formula, symmetry, functional, result
Cd2Hg3SeTe4, "Imm2, no. 44", r²SCAN, volume of the unit cell 684.4 Å³; number of formula units Z 2
GaO, "Pbca, no. 61", rev-vdW-DF2, unit cell volume (16 atoms) 234.6 Å³
B2MoO6, "P-1, no. 2", r²SCAN, cell volume 502.2 Å³; number of formula units Z 4; volume per atom 13.95 Å³
PS2, "C2/m, no. 12", HSE06+D3, unit-cell volume (Z = 4) 256.6 Å³; volume per atom 21.39 Å³
FeNiSb4, P21/c, r²SCAN, unit-cell volume (Z = 2) 250.7 Å³; volume per atom 20.89 Å³
trigonal Se, P3121, rev-vdW-DF2, unit-cell volume (3 atoms) 75.66 Å³; volume per atom 25.22 Å³
InNZr, "P3m1, no. 156", r²SCAN, unit cell volume 203.8 Å³; number of atoms in the cell 12
Ge3S4Zn, "R-3m, no. 166", PET-MAD-S 1.6 (machine-learned potential), cell volume (hexagonal axes) 454.5 Å³; number of formula units Z 3; volume per atom 18.94 Å³